{"compound": "ordered Ba0.5Sr0.5AlGe", "space_group": "P-3m1, #164", "method": "r2SCAN meta-GGA", "E_form [eV/atom]": -0.6}
{"compound": "LaMnAlO4", "space_group": "Pca21", "method": "r2SCAN+U", "computed direct band gap [eV]": 3.64}
{"compound": "vacancy-ordered double perovskite Cs2PtCl6", "space_group": "Fm-3m", "system": "at 1 GPa", "method": "DFT (PBEsol)", "softest optical mode frequency at q = 0 (negative if unstable) [cm^-1]": 55.46, "Tr(κL)/3 at 300 K [W/m-K]": 0.857, "lattice thermal conductivity (κxx + κyy + κzz)/3 at 300 K with one isotope per element [W/m-K]": 0.861}
{"compound": "La3SiN", "space_group": "P4/mbm, #127", "method": "r2SCAN+rVV10", "Re εr at 633 nm wavelength": 4.6, "absorptive part ε2 of the complex permittivity for 633 nm light": 14}